With HSE06, we obtain for C8H11Cl2CuN2 in P-1 a calculated band gap of 3.45 eV. Calculations on NaSnSb in R3m with vdW-DF2 (remark: doubtful: it relaxed to a cell whose proportions differ from the given one's by over 8%) yield a calculated band gap of 0.00 eV.